compound, space group, theory, max. atomic-sphere spin moment m_s [μ_B], E(best non-AM order) − E(best AM order) [meV per magnetic atom]
KCuCl₂F, "I4/mcm, No. 140", r2SCAN+U, 0.68, -10